Computed values

rev-vdW-DF2 run on MgCu2In (P4/mmm) finished: unit cell volume = 64.21 Å³, number of formula units Z = 1
r²SCAN+rVV10 run on trigonal Ba₃TeS₂ (P3̄m1, no. 164) finished: unit-cell volume (Z = 1) = 215.0 Å³
PBEsol run on cubic Pb₂ScBiO₆ (Fm3̄m, no. 225) finished: cell volume V (40 atoms) = 562.8 Å³
MACE-MPA-0 (machine-learned potential) run on B3AlNAs3 (Amm2) finished: volume of the unit cell = 214.6 Å³, number of formula units Z = 2
HSE06 run on Sc2WO6 (P321) finished: cell volume V (27 atoms) = 314.8 Å³
PBE+U run on monoclinic SrNiSe₂O₆ (C2/c, no. 15) finished: unit cell volume = 634.0 Å³, number of formula units Z = 4, volume per atom = 15.85 Å³
HSEsol run on Rb2NaSbBr6 (Fm-3m) finished: volume of the conventional unit cell (40 atoms) = 1402 Å³
r2SCAN run on Sc3BO6 (Cmc21) finished: conventional cell volume (Z = 4) = 403.2 Å³
PBEsol run on MgZn3S4 (P-43m) finished: conventional cell volume (8 atoms) = 160.1 Å³
optB86b-vdW run on L-antimony(III) oxide fluoride (Pnma, no. 62) finished: cell volume V = 205.6 Å³, number of atoms in the cell = 12
HSE06+D3 run on monoclinic Cs₂Cd₂S₃ (C2/m, no. 12) finished: cell volume V = 419.0 Å³, number of atoms in the cell = 14
r²SCAN+rVV10 run on orthorhombic Os₃AsP₅ (Pmn2₁, no. 31) finished: conventional cell volume (18 atoms) = 271.1 Å³, volume per atom = 15.06 Å³